Computed values

triclinic Co3 Cr1 La4 O12 [P1̄] was studied in r2SCAN+U, where its hull distance equals 0.0 meV atom⁻¹ and its mass per unit volume equals 7.16 g/cm3. TlSr2PuBr8 [P2/m] was studied in r2SCAN+U, where its hull distance equals 50 meV atom⁻¹ and its mass per unit volume equals 4.52 g/cm3. Within r2SCAN+rVV10, triclinic C₁₃H₁₆ClN₃O₂S [P1̄] is found to have a hull distance of 197 meV atom⁻¹, a cohesive energy of 4.72 eV atom⁻¹ and a mass per unit volume of 1.51 g/cm3. LiRhI4 [C2/m] was studied in r2SCAN+rVV10, where its hull distance equals 34 meV atom⁻¹, its cohesive energy equals 2.87 eV atom⁻¹, its mass per unit volume equals 5.71 g/cm3 and its spin-orbit-corrected formation energy per atom equals -0.645 eV atom⁻¹. triclinic Hg1 P15 [P1̄] was studied in r2SCAN+rVV10, where its hull distance equals 36 meV atom⁻¹, its cohesive energy equals 3.34 eV atom⁻¹, its mass per unit volume equals 3.30 g/cm3 and its spin-orbit-corrected formation energy per atom equals 0.037 eV atom⁻¹. Tl2PbP2O7 [R32] was studied in DFT (r2SCAN), where its hull distance equals 49 meV atom⁻¹, its cohesive energy equals 4.71 eV atom⁻¹, its mass per unit volume equals 6.45 g/cm3 and its spin-orbit-corrected formation energy per atom equals -1.846 eV atom⁻¹. tetragonal K2 S11 Sn2 Y4 [P4/ncc] was studied in r2SCAN+rVV10, where its hull distance equals 21 meV atom⁻¹, its cohesive energy equals 4.87 eV atom⁻¹, its mass per unit volume equals 3.28 g/cm3 and its spin-orbit-corrected formation energy per atom equals -1.710 eV atom⁻¹. triclinic Nd₂(C₂O₄)(HPO₃)₂·4H₂O [P1̄] was studied in DFT (r2SCAN) (remark: 4f levels left out), where its hull distance equals 114 meV atom⁻¹ and its mass per unit volume equals 3.02 g/cm3. tetragonal O3 U1 [I4₁/amd] was studied in DFT (r2SCAN), where its hull distance equals 34 meV atom⁻¹, its cohesive energy equals 6.70 eV atom⁻¹, its mass per unit volume equals 7.90 g/cm3 and its spin-orbit-corrected formation energy per atom equals -3.242 eV atom⁻¹. As measured, O3 U1 (γ) has a density of 8.02 g/cm³ and a formation enthalpy of -1223.8 kJ/mol (298.15 K). monoclinic H1 O5 Pr1 S1 [P2₁/c] was studied in DFT (r2SCAN) (remark: 4f levels left out), where its hull distance equals 0.0 meV atom⁻¹ and its mass per unit volume equals 4.49 g/cm3. Within r2SCAN+rVV10, C16H15N3 [P-1] is found to have a hull distance of 169 meV atom⁻¹, a cohesive energy of 5.10 eV atom⁻¹ and a mass per unit volume of 1.39 g/cm3. orthorhombic Be1 S5 Sr2 U1 [Cmc2₁] was studied in DFT (r2SCAN), where its hull distance equals 57 meV atom⁻¹, its cohesive energy equals 5.01 eV atom⁻¹, its mass per unit volume equals 4.57 g/cm3 and its spin-orbit-corrected formation energy per atom equals -1.939 eV atom⁻¹. Within r2SCAN+U, monoclinic O13 Sr2 Ti6 [C2/m] is found to have a hull distance of 16 meV atom⁻¹ and a mass per unit volume of 4.28 g/cm3. triclinic Ca2 Cl2 Ni1 O10 Te4 [P1̄] was studied in r2SCAN+U, where its hull distance equals 0.0 meV atom⁻¹, its mass per unit volume equals 4.63 g/cm3 and its spin-orbit-corrected formation energy per atom equals -1.747 eV atom⁻¹. Within DFT (r2SCAN), monoclinic I2 O8 U1 [P2₁/c] is found to have a hull distance of 0.0 meV atom⁻¹, a cohesive energy of 4.16 eV atom⁻¹, a mass per unit volume of 5.75 g/cm3 and a spin-orbit-corrected formation energy per atom of -1.371 eV atom⁻¹. In experiments on I2 O8 U1 (phase not stated), the density is 5.2 g/cm³ (288 to 298 K) and the formation enthalpy is -1461.3 kJ/mol, or -1.3768 eV/atom (298.15 K). cubic Ir2 S4 Zn1 [Fd3̄m] was studied in DFT (r2SCAN), where its hull distance equals 3 meV atom⁻¹, its cohesive energy equals 4.57 eV atom⁻¹, its mass per unit volume equals 7.69 g/cm3 and its spin-orbit-corrected formation energy per atom equals -0.641 eV atom⁻¹. Within r2SCAN+rVV10, tetragonal Ag1 Cs1 K2 O2 [I4/mmm] is found to have a hull distance of 15 meV atom⁻¹, a cohesive energy of 3.00 eV atom⁻¹ and a mass per unit volume of 4.19 g/cm3. rhombohedral Nb1 O12 P3 Zr1 [R3c] was studied in DFT (r2SCAN), where its hull distance equals 0.0 meV atom⁻¹, its cohesive energy equals 6.11 eV atom⁻¹ and its mass per unit volume equals 3.09 g/cm3. Within r2SCAN+rVV10, cubic Cl6 Fr2 Si1 [Fm3̄m] is found to have a hull distance of 0.0 meV atom⁻¹, a mass per unit volume of 4.21 g/cm3 and a spin-orbit-corrected formation energy per atom of -1.852 eV atom⁻¹. Within r2SCAN+rVV10, trigonal Br6 Hg1 K1 Tb1 [P3̄1c] (remark: 4f levels left out) is found to have a hull distance of 48 meV atom⁻¹, a mass per unit volume of 4.67 g/cm3 and a spin-orbit-corrected formation energy per atom of -1.542 eV atom⁻¹. Pb2HgO2(SO4) [C2] was studied in DFT (r2SCAN), where its hull distance equals 33 meV atom⁻¹, its cohesive energy equals 3.89 eV atom⁻¹, its mass per unit volume equals 7.34 g/cm3 and its spin-orbit-corrected formation energy per atom equals -1.218 eV atom⁻¹. Within r2SCAN+U, monoclinic As4 Ca3 Co3 O16 [P2₁/c] is found to have a hull distance of 13 meV atom⁻¹ and a mass per unit volume of 4.05 g/cm3. tetragonal As1 Ca1 Mg2 N1 [P4/mmm] was studied in DFT (r2SCAN), where its hull distance equals 92 meV atom⁻¹, its cohesive energy equals 3.63 eV atom⁻¹ and its mass per unit volume equals 3.46 g/cm3. Within r2SCAN+rVV10, monoclinic Ba1 S4 Sr1 Ti1 [P2₁/m] is found to have a hull distance of 20 meV atom⁻¹, a cohesive energy of 5.16 eV atom⁻¹ and a mass per unit volume of 3.56 g/cm3. Within DFT (r2SCAN), RbNa2MnH6 [P21/c] is found to have a hull distance of 49 meV atom⁻¹, a cohesive energy of 2.19 eV atom⁻¹ and a mass per unit volume of 2.50 g/cm3. Within r2SCAN+rVV10, monoclinic K2 Pa2 Te6 U1 [C2/m] is found to have a hull distance of 39 meV atom⁻¹, a cohesive energy of 4.46 eV atom⁻¹, a mass per unit volume of 6.08 g/cm3 and a spin-orbit-corrected formation energy per atom of -1.125 eV atom⁻¹. Within DFT (r2SCAN), monoclinic Ca3 Cu1 O6 Rh1 [C2/c] is found to have a hull distance of 20 meV atom⁻¹, a cohesive energy of 5.14 eV atom⁻¹ and a mass per unit volume of 4.78 g/cm3. monoclinic Ba7 F34 Fe7 [C2/m] was studied in r2SCAN+U, where its hull distance equals 0.0 meV atom⁻¹ and its mass per unit volume equals 4.54 g/cm3. orthorhombic Br2 Cl1 Mg1 Na1 [Cmcm] was studied in DFT (r2SCAN), where its hull distance equals 36 meV atom⁻¹, its cohesive energy equals 3.20 eV atom⁻¹ and its mass per unit volume equals 3.33 g/cm3. orthorhombic Li2 S4 Sb1 Y1 [Imma] was studied in DFT (r2SCAN), where its hull distance equals 32 meV atom⁻¹, its cohesive energy equals 4.13 eV atom⁻¹, its mass per unit volume equals 3.55 g/cm3 and its spin-orbit-corrected formation energy per atom equals -1.419 eV atom⁻¹. Within r2SCAN+rVV10, orthorhombic Cs2 P2 Ti1 [Ibam] is found to have a hull distance of 0.0 meV atom⁻¹, a cohesive energy of 3.55 eV atom⁻¹ and a mass per unit volume of 3.63 g/cm3. Within DFT (r2SCAN), K4AuO4 [I4/m] is found to have a hull distance of 57 meV atom⁻¹, a cohesive energy of 3.13 eV atom⁻¹, a mass per unit volume of 4.19 g/cm3 and a spin-orbit-corrected formation energy per atom of -1.127 eV atom⁻¹.